- monoclinic Al8NbTi3 in Cm, No. 8: BEEF-vdW density of states within about 0.4 eV of the Fermi energy 0.452 states/eV per atom
- monoclinic HfTe4Ti in P2/m, No. 10: HSE06+D3(BJ) density of states within about 0.4 eV of the Fermi energy 0.247 states/eV per atom